Simulation summary

Crystal  Space group  System  Method  Result
BiCa2Ba2PO  I4mm, no. 107  -  HSE06+SOC  intrinsic Seebeck coefficient at 600 K -10 uV/K; intrinsic Seebeck coefficient at 900 K -6 uV/K
ordered W0.25Mo0.75C  P-6m2, no. 187  -  DFT-HSE06  calculated band gap Eg 0.0 eV
Mn8Mo3Hf  P3m1, no. 156  -  DFT-r2SCAN  plasma frequency 1.13 eV; RMS Fermi velocity 1.02 ×10⁵ m/s; figure of merit ρ0λ 43.4 ×10⁻¹⁶ Ω m²; minimum plasma frequency 1.04 eV; largest principal plasma frequency 1.29 eV; figure of merit ρλ along the optimal transport axis 34.4 ×10⁻¹⁶ Ω m²
Fm-3m LaSb(100) on Fm-3m ZrO2(111)  -  -  r²SCAN+rVV10  shortest distance across the interface 2.39 angstrom; interfacial dipole -0.01 eV
Ba2HfS4  I4/mmm  holes  HSE06+SOC  (PF/τ)_max (300 K) 22 ×10¹⁰ W/(m K² s); (PF/τ)_max (600 K) 45 ×10¹⁰ W/(m K² s); (PF/τ)_max (900 K) 57 ×10¹⁰ W/(m K² s)
TiBi3Ag3Se8  R-3m, no. 166  -  r²SCAN+rVV10  ab-plane hole mass 0.16 m₀; m*h,∥c 0.47 m₀
BiAgBa  P6_3/mmc, no. 194  -  r²SCAN+rVV10  partial DOS of Ba 5d states at EF per eV and Ba atom 0.001; partial DOS of Ag 4d states at EF per eV and Ag atom 0.001; partial DOS of Bi 6s states at EF per eV and Bi atom 0.00; partial DOS of Bi 6p states at EF per eV and Bi atom 0.008
Ge2Si2C  Imm2, no. 44  biaxial ε∥ = -3.6%, (100) plane  DFT-r2SCAN  mean atomic volume 16 Å³ per atom